Compound; Symmetry; Functional; Result
WAcN3; R3c; DFT-r2SCAN; "mean atoms-in-molecules (AIM) charge on Ac 2.15 e; mean atoms-in-molecules (AIM) charge on W 2.56 e; mean atoms-in-molecules (AIM) charge on N -1.57 e"
NbMnS4; C2/m; r2SCAN+rVV10; "mean atoms-in-molecules (AIM) charge on Mn 1.32 e; mean atoms-in-molecules (AIM) charge on Nb 1.98 e; mean atoms-in-molecules (AIM) charge on S -0.83 e"
MoNbTaTi; Imm2; DFT-r2SCAN; "mean atoms-in-molecules (AIM) charge on Ti 1.01 e; mean atoms-in-molecules (AIM) charge on Ta -0.03 e; mean atoms-in-molecules (AIM) charge on Nb -0.01 e; mean atoms-in-molecules (AIM) charge on Mo -0.97 e"
Ga8Y3; C2/m; DFT-r2SCAN; "mean atoms-in-molecules (AIM) charge on Y 1.62 e; mean atoms-in-molecules (AIM) charge on Ga -0.61 e"
ZnLiKH4; P6_3; DFT-r2SCAN; "mean atoms-in-molecules (AIM) charge on K 0.83 e; mean atoms-in-molecules (AIM) charge on Li 0.88 e; mean atoms-in-molecules (AIM) charge on Zn 0.66 e; mean atoms-in-molecules (AIM) charge on H -0.59 e"
MnVP; Pnma; DFT-r2SCAN; "mean atoms-in-molecules (AIM) charge on V 1.10 e; mean atoms-in-molecules (AIM) charge on Mn 0.35 e; mean atoms-in-molecules (AIM) charge on P -1.45 e"
CsTlFeBr4; P21/m; r2SCAN+U+rVV10; "mean atoms-in-molecules (AIM) charge on Cs 0.86 e; mean atoms-in-molecules (AIM) charge on Tl 0.71 e; mean atoms-in-molecules (AIM) charge on Fe 1.17 e; mean atoms-in-molecules (AIM) charge on Br -0.68 e"
BaCuInSn2; Imm2; DFT-r2SCAN; "mean atoms-in-molecules (AIM) charge on Ba 1.24 e; mean atoms-in-molecules (AIM) charge on Cu -0.39 e; mean atoms-in-molecules (AIM) charge on In -0.05 e; mean atoms-in-molecules (AIM) charge on Sn -0.40 e"
Pt2Ca2Ge3; Cmcm; DFT-r2SCAN; "mean atoms-in-molecules (AIM) charge on Ca 1.39 e; mean atoms-in-molecules (AIM) charge on Pt -0.93 e; mean atoms-in-molecules (AIM) charge on Ge -0.30 e"
AuRu2Sc8; Imm2; DFT-r2SCAN; "mean atoms-in-molecules (AIM) charge on Sc 1.30 e; mean atoms-in-molecules (AIM) charge on Ru -3.60 e; mean atoms-in-molecules (AIM) charge on Au -3.23 e"
CoAs2O6; P-31m; r2SCAN+U; "mean atoms-in-molecules (AIM) charge on Co 1.51 e; mean atoms-in-molecules (AIM) charge on As 2.89 e; mean atoms-in-molecules (AIM) charge on O -1.22 e"
NbK2Br6; P2_1/c; r2SCAN+rVV10; "mean atoms-in-molecules (AIM) charge on K 0.86 e; mean atoms-in-molecules (AIM) charge on Nb 1.97 e; mean atoms-in-molecules (AIM) charge on Br -0.62 e"